DFT results

Task: estimate the PBEsol, with HSE06's band energies result for tetragonal CuAlS2 in P-42c, No. 112.
Answer: n-type weighted mobility μn(md*/m0)^(3/2) 78 cm² V⁻¹ s⁻¹ and μe ∥ c in a uniaxial crystal 570 cm² V⁻¹ s⁻¹